Computed values

[PET-MAD-S 1.6+D3(BJ) (machine-learned potential)] LiSbS2 (C2/c): unit-cell volume (16 atoms) = 332.4 Å³